crystal	space group	method	remark	Seebeck coefficient α at 300 K without doping [μV/K]	Seebeck coefficient α at 600 K without doping [μV/K]	Seebeck coefficient α at 900 K without doping [μV/K]
CaTe<sub>2</sub>	I4/mcm	r2SCAN + SOC	The undoped crystal's own electrons and holes change the coefficient by 10 μV/K or more up to 10¹⁸ per cm³ at 300 K, up to 10¹⁹ at 600 K and up to 10²⁰ at 900 K, and the second set's often at heavier doping and lower temperature too. Those values, of which some even have their sign reversed, hang on the gap, and on giving electrons and holes the same relaxation time. r2SCAN usually makes a gap too narrow. HSE06 gives these bands a gap of 0.58 eV	-18	-56	-58